Within r²SCAN, orthorhombic Sc₃Fe₄Ge₄ (Immm) is found to have an energy of formation of -0.49 eV per atom. monoclinic C₆H₁₂N₂S₂ (P2₁/c) was studied in r2SCAN+rVV10, where its energy of formation equals -0.10 eV per atom. monoclinic Fe₄GaAl₃ (P2/m) was studied in revTPSS, where its energy of formation equals -0.26 eV per atom. Within r2SCAN+U, NASICON-type Na₄Fe₂(PO₄)₃ is found to have an energy of formation of -2.35 eV per atom. orthorhombic Al₁₂O₁₇ (Cmcm) was studied in r2SCAN+rVV10, where its energy of formation equals -3.16 eV per atom. Within r2SCAN+rVV10, orthorhombic Ga₄SnSe₇ (Pmn2₁) is found to have an energy of formation of -0.65 eV per atom. Within r2SCAN+rVV10, Ac6MnGe2S14 (P3) is found to have an energy of formation of -1.95 eV per atom. tetragonal MnFe₃Co (I4mm) was studied in vdW-DF-C09 (remark: doubtful: it includes the strain energy of another functional's geometry), where its energy of formation equals 0.04 eV per atom.